First-principles data

## TmNi2P2 [I4/mmm]
DFT-r2SCAN results
CIE L*: 72
a* value: 3
CIE b*: 0.00
chroma in the CIE L*a*b* colour space: 3

## TiCrMnIr [F-43m]
DFT-r2SCAN results
interband ε2 at 0.5 eV: 13
interband ε2 at 0.75 eV: 26
interband ε2 at 1 eV: 39
interband ε2 at 1.25 eV: 33
interband ε2 at 1.5 eV: 36
interband ε2 at 2 eV: 31

## stannite Cu2HgSiTe4, (001) surface
r2SCAN+rVV10 results
surface energy per unit area: 0.5 J/m²

## Fe(SCN)2 [C2/m]
r2SCAN+rVV10 results
average partial charge on iron by Bader partitioning: 1.32 e
average partial charge on carbon by Bader partitioning: 0.60 e
average partial charge on nitrogen by Bader partitioning: -1.42 e
average partial charge on sulfur by Bader partitioning: 0.15 e